First-principles data

formula, symmetry, system, method, remark, result
BaPt(BO3)2, R-3, -, HSE06, -, computed minimum direct energy gap 4.13 eV
Y4MgSe7, Cm, -, r2SCAN with spin–orbit coupling, "The undoped crystal's own electrons and holes change the coefficient by 10 μV/K or more up to 10¹⁸ per cm³ at 900 K, and the second set's often at heavier doping and lower temperature too. Those values hang on the gap, and on giving electrons and holes the same relaxation time. r2SCAN usually makes a gap too narrow. HSE06 gives these bands a gap of 1.31 eV", intrinsic carrier concentration at 600 K 4.8e+15 cm⁻³; intrinsic carrier concentration at 900 K 2e+17 cm⁻³
CaAg3Al2, Cmmm, -, r2SCAN, -, Im ε_inter at ħω = 3 eV 11; Im ε_inter at ħω = 5 eV 5.0
Mg₃La, Pm3̄m, -, r2SCAN, -, lowest ω_opt(Γ) (< 0 if imaginary) 123.2 1/cm
Mn2Ga2Se5, -, "sheet, two layers, turned 180°, Se over a deeper Se", rVV10, doubtful, spin polarisation near the Fermi level -0.32 %
MnSb₃(PO₄)₆, P1, -, r2SCAN+U, -, enthalpy of formation -2.2 eV per atom
Ba₂Cu₃O₄Cl₂, I4/mmm, -, vdW-DF3-opt2, -, enthalpy of formation -1.7 eV per atom
Sr11Ge4N6, P4/nbm, -, r2SCAN, -, convex hull distance ΔE_hull 8 meV per atom; energy of cohesion 3.80 eV per atom; ρ_calc 4.48 g/cm3
NiAgCu₂, I4/mmm, "(100) slab, 7.5 Å film", r2SCAN+rVV10, -, workfunction 4.6 eV
Rb₂AgNbS₄, Fddd, -, r2SCAN+rVV10 shifted to the HSE06 gap, -, n(0) 2.16; high-frequency dielectric constant 4.67; real part of the complex refractive index at 589 nm 2.29; long-wavelength refractive-index anisotropy 0.124; double refraction for 589 nm light 0.146; reciprocal dispersive power 11
Pt5Ge2, C2/c, -, r2SCAN, -, ρλ along the worst axis 22.6 ×10⁻¹⁶ Ω m²
SrCoZnP, P4/nmm, -, r2SCAN+rVV10, -, Fermi-level density of states 0.44 per eV per atom
LuVO₃ perovskite, -, -, "HSE06, on the structure from r2SCAN+U", -, high-frequency dielectric constant 4.70
Rb₂TiVS₄, Fddd, -, r2SCAN+rVV10, -, enthalpy of formation -1.5 eV per atom
RbK₃Na₂Br₆, C2/m, -, r2SCAN+rVV10, -, DOS effective mass m_d* of the conduction band 0.37 m_e; effective density of states at the conduction band edge at room temperature 5.6e+18 cm⁻³; energy separation between the two lowest conduction bands 1.38 eV; hole effective mass 3.8 m_e; DOS effective mass m*_DOS (holes) 5.2 m_e; N_V (300 K) 2.9e+20 cm⁻³
α-strontium carbodiimide, Pnma, CB electrons, r2SCAN with spin–orbit coupling, -, "Seebeck coefficient (1e+18 cm⁻³ doping, 900 K) -585 μV K⁻¹; Seebeck coefficient (1e+19 cm⁻³ doping, 900 K) -387 μV K⁻¹; Seebeck coefficient (1e+20 cm⁻³ doping, 900 K) -198 μV K⁻¹; Seebeck coefficient (1e+21 cm⁻³ doping, 900 K) -59 μV K⁻¹"